Ga2NiCo2RhFe2 (P-4m2) by PBEsol -> transverse speed of sound in a polycrystal 2.326 km/s, elastic Debye temperature 343.4 K
Ba3As2P (P-62m) by r²SCAN+rVV10 -> calculated band gap 0.6 eV
Ag2NbZrGe4 (P4mm) by r2SCAN -> quadrupole coupling size (Nb) 19.4 MHz, highest NQR line (Nb) 3.23 MHz, field gradient Vzz (Ag) 3.45 ×10²¹ V/m², field gradient's asymmetry (Ag) 0.01
In2AuAg2Pd2 (C2/m) by r2SCAN -> field gradient Vzz (In) 1.93 ×10²¹ V/m², field gradient's asymmetry (In) 0.31, quadrupole coupling size (In) 35.9 MHz, highest NQR line (In) 5.95 MHz
ilmenite-type TiZnO3 (R-3), R-3 site ordering, fraction of unlike pairs = 25% by PBEsol+DMFT -> calculated band gap 4.1 eV [experimental value: TiZnO3 (R-3): band gap 3.1 eV]
In4MnMgSe8 (R3m) by r²SCAN+rVV10 -> elastic constant (C11) 102 GPa, elastic constant (C12) 49.4 GPa, elastic constant (C13) 39.5 GPa, elastic constant (C33) 98.5 GPa, elastic constant (C44) 17.3 GPa, elastic constant (C14) 11.0 GPa
Os3Th7 (P63mc) by r2SCAN -> reflectance (450 nm) 59 %, reflectance (550 nm) 63 %, reflectance (633 nm) 65 %, reflectance (650 nm) 66 %
Au3CaBa (Cmcm) by r2SCAN -> volume 27 Å³/atom
PSe2 (P21) by derived from AMSET without the carriers' screening of phonons (r²SCAN's bands fitted to HSE06's, with spin-orbit coupling), and from the phonons' Boltzmann equation (r²SCAN+rVV10) -> peak figure of merit with holes at 600 K for the lattice scaled from 300 K 0.657
CaTa2O11P2 (C2/c), temperature: 600 K by r2SCAN -> median free path (heat carriers) 7.3 nm, median speed (heat carriers) 2.8 km/s, median lifetime (heat carriers) 2.8 ps
PtIrRh2 (R-3m) by r2SCAN -> resistivity times mean free path along worst axis 5.85 ×10⁻¹⁶ Ω m²
MgZrN2 (R-3m) by r2SCAN -> field gradient's asymmetry (N) 0.00, quadrupole coupling size (N) 0.085 MHz, highest NQR line (N) 0.064 MHz
LaAu6In (Pmm2) by r2SCAN -> colour CIELAB (L*) 85, colour CIELAB (a*) -2, colour CIELAB (b*) 13, colour CIELAB (C*) 13
Sc5Ir6In (Immm) by r2SCAN -> interband ε2 (0.5 eV) 130, interband ε2 (0.75 eV) 102, interband ε2 (1 eV) 55, interband ε2 (1.25 eV) 38, interband ε2 (1.5 eV) 27, interband ε2 (2 eV) 15
Ti3GaAl2 (Cmmm) by r2SCAN -> permittivity at 633 nm (ε1) 1.7, permittivity at 633 nm (ε2) 17
LaCaSrSbO6 (Pc), n-type conduction by HSE06 with spin–orbit coupling -> Seebeck coefficient at 900 K (doping 1e+18 per cm³) -558 μV/K, Seebeck coefficient at 900 K (doping 1e+19 per cm³) -362 μV/K, Seebeck coefficient at 900 K (doping 1e+20 per cm³) -180 μV/K, Seebeck coefficient at 900 K (doping 1e+21 per cm³) -78 μV/K
IrAsS4 (C2/m), holes by HSE06 with spin–orbit coupling -> Seebeck coefficient at 300 K (doping 1e+18 per cm³) 589 μV/K, Seebeck coefficient at 300 K (doping 1e+19 per cm³) 396 μV/K, Seebeck coefficient at 300 K (doping 1e+20 per cm³) 235 μV/K, Seebeck coefficient at 300 K (doping 1e+21 per cm³) 119 μV/K
CuSc3O6 (P-1), -1.5% isotropic strain within the (010) plane by r²SCAN+D3(BJ)-ATM (remark: doubtful) -> mean electronic relative permittivity 6.116, long-wavelength refractive index (mean over directions) 2.473
MoV2 (Fmmm) by r2SCAN -> states at the Fermi level per eV per atom of its element (V 3d) 1.10, states at the Fermi level per eV per atom of its element (Mo 4d) 0.46
KNa2As (R3m) by PBEsol -> lowest optical phonon at the zone centre (negative if imaginary) 72.30 cm⁻¹
Cu2O3H3Cl (C2/m) by r2SCAN -> gap slope with pressure 2.5 meV/GPa, calculated gap slope with log volume -0.18 eV, calculated least direct gap slope with log volume 1.03 eV, log moment slope with log volume -0.03, hydrostatic bulk modulus 72.3 GPa
Al9Co2Sr (P6/mmm), dilute limit of Si doping by r2SCAN (remark: it replaces Al; with a chemical potential of -0.35 eV for the replaced atom) -> heat of solution from its element -0.24 eV
TiMo4Al (C2/m) by r2SCAN -> elastic constant (C11) 287 GPa, elastic constant (C12) 139 GPa, elastic constant (C13) 149 GPa, elastic constant (C22) 339 GPa, elastic constant (C23) 120 GPa, elastic constant (C33) 317 GPa
SnMn4Mg (F-43m) by PBEsol -> density of states within about 0.2 eV of the Fermi level 1.289 states/eV per atom, shear modulus (Hill average) 72.25 GPa, Young's modulus (Hill average) 192.3 GPa, elastic constant C11 269.6 GPa, elastic constant C12 149.8 GPa, elastic constant C44 81.91 GPa
Cu3In2P4O16 (P21/c) by r2SCAN -> formation energy -1.9 eV/atom
AgH3C5O3S (P-1) by r2SCAN -> electron Frohlich coupling 5.03, electron polaron binding 157 meV, hole Frohlich coupling 4.54, hole polaron binding 137 meV, mean longitudinal polar phonon 29 meV
SnAl2MgO6 (P1) by r2SCAN -> calculated band gap 3.3 eV
ThAuLiTe3 (Cmcm) by r²SCAN+rVV10 -> mean Bader charge (Li) 0.90 e, mean Bader charge (Au) -0.63 e, mean Bader charge (Th) 2.01 e, mean Bader charge (Te) -0.76 e
(0 1 0) ordered Sr1.5Ca1.5Au2 surface (Amm2), a half layer of Ca termination above Sr by r2SCAN -> surface energy 0.7 J/m2
La2NTeF (I-4m2) by r2SCAN -> rms displacement at 298 K (F, c) 0.112 Å, rms displacement at 298 K (F, perpendicular to c) 0.084 Å
GeSiC (I-4m2), (100) surface, 8.3 Å film by PBEsol -> surface energy 1.3 J/m2
BiTl (P-6m2) by r²SCAN+rVV10 -> density 11.11 g/cm³, energy above competing phases 25 meV/atom, cohesive energy 2.45 eV/atom, states at Fermi level 0.47 per eV per atom